Computed values

Task: estimate the r2SCAN+rVV10 and r2SCAN result for AgBaTbTe3 (space group Cmcm).
Answer: electron Fröhlich coupling constant 1.38, electron polaron binding energy E_p 24 meV, polaron effective mass m*_p (electron) 0.73 m0, hole Fröhlich coupling constant 1.10, E_b (hole polaron) 19 meV and hole-polaron mass m_pol 0.42 m0

Task: estimate the r2SCAN meta-GGA result for thortveitite-type Lu2O7Si2.
Answer: electron Fröhlich coupling constant 2.06, electron polaron binding energy E_p 150 meV, polaron effective mass m*_p (electron) 0.72 m0, hole Fröhlich coupling constant 5.84 and mean longitudinal optical phonon energy 71 meV

Task: estimate the r2SCAN meta-GGA result for F4InZn (space group P1).
Answer: electron Fröhlich coupling constant 4.94, electron polaron binding energy E_p 221 meV, hole Fröhlich coupling constant 10.7 and mean longitudinal optical phonon energy 42 meV

Task: estimate the r2SCAN+rVV10 and r2SCAN result for Ba4SSe3 (space group R-3m).
Answer: electron Fröhlich coupling constant 2.09, electron polaron binding energy E_p 52 meV, polaron effective mass m*_p (electron) 0.66 m0, hole Fröhlich coupling constant 2.77, E_b (hole polaron) 69 meV and hole-polaron mass m_pol 1.5 m0

Task: estimate the r2SCAN meta-GGA result for Ga3NbO14Si2Sr3 (space group P321).
Answer: electron Fröhlich coupling constant 5.05, electron polaron binding energy E_p 304 meV and mean longitudinal optical phonon energy 55 meV

Task: estimate the r2SCAN+rVV10 and r2SCAN result for Ba3S5Si (space group I4/mcm).
Answer: electron Fröhlich coupling constant 3.40, electron polaron binding energy E_p 98 meV, polaron effective mass m*_p (electron) 2.6 m0, hole Fröhlich coupling constant 2.61, E_b (hole polaron) 75 meV and hole-polaron mass m_pol 1.2 m0

Task: estimate the r2SCAN meta-GGA result for sodalite-type ClGa3Li4O12Si3.
Answer: electron Fröhlich coupling constant 2.20, electron polaron binding energy E_p 160 meV, polaron effective mass m*_p (electron) 0.79 m0, hole Fröhlich coupling constant 9.85 and mean longitudinal optical phonon energy 71 meV

Task: estimate the r2SCAN meta-GGA result for AuScO3 (space group Cmmm).
Answer: electron Fröhlich coupling constant 3.49, electron polaron binding energy E_p 200 meV, polaron effective mass m*_p (electron) 9.6 m0, hole Fröhlich coupling constant 2.42, E_b (hole polaron) 138 meV and hole-polaron mass m_pol 3.7 m0

Q: What does r2SCAN meta-GGA give for Ba3O9W2 (space group R-3c)?
A: The electron Fröhlich coupling constant is 7.15, the hole Fröhlich coupling constant is 7.92 and the mean longitudinal optical phonon energy is 44 meV.

Task: estimate the r2SCAN meta-GGA result for Ba3O20Si4TeZn6 (space group C2/m).
Answer: electron Fröhlich coupling constant 2.75, electron polaron binding energy E_p 134 meV, polaron effective mass m*_p (electron) 0.78 m0, hole Fröhlich coupling constant 8.66 and mean longitudinal optical phonon energy 47 meV

Task: estimate the r2SCAN+rVV10 and r2SCAN result for Ba2BiCa2OSb (space group I4mm).
Answer: electron Fröhlich coupling constant 0.821, electron polaron binding energy E_p 19 meV, polaron effective mass m*_p (electron) 0.21 m0, hole Fröhlich coupling constant 1.03, E_b (hole polaron) 24 meV and hole-polaron mass m_pol 0.34 m0

Q: What does r2SCAN+rVV10 and r2SCAN give for KBa4Sb3O (space group I4/mcm)?
A: The electron Fröhlich coupling constant is 2.19, the electron polaron binding energy E_p is 44 meV, the polaron effective mass m*_p (electron) is 1.4 m0 and the mean longitudinal optical phonon energy is 20 meV.

Q: What does r2SCAN meta-GGA give for orthopyroxene GeMgO3?
A: The electron Fröhlich coupling constant is 1.68, the electron polaron binding energy E_p is 130 meV, the polaron effective mass m*_p (electron) is 0.54 m0 and the mean longitudinal optical phonon energy is 75 meV.

Q: What does r2SCAN+rVV10 and r2SCAN give for cubic Br6Rb2Sn?
A: The electron Fröhlich coupling constant is 2.84, the electron polaron binding energy E_p is 40 meV, the polaron effective mass m*_p (electron) is 0.58 m0, the hole Fröhlich coupling constant is 6.15 and the mean longitudinal optical phonon energy is 14 meV.

Task: estimate the r2SCAN meta-GGA result for clinopyroxene ZnSiO3 (space group C2/c).
Answer: electron Fröhlich coupling constant 2.04, electron polaron binding energy E_p 137 meV, polaron effective mass m*_p (electron) 0.63 m0, hole Fröhlich coupling constant 5.41, E_b (hole polaron) 389 meV and mean longitudinal optical phonon energy 66 meV

Task: estimate the r2SCAN+rVV10 and r2SCAN result for Ca2PSbZn (space group P2_1/m).
Answer: electron Fröhlich coupling constant 0.828, electron polaron binding energy E_p 24 meV, polaron effective mass m*_p (electron) 0.78 m0, hole Fröhlich coupling constant 0.556, E_b (hole polaron) 16 meV and hole-polaron mass m_pol 0.24 m0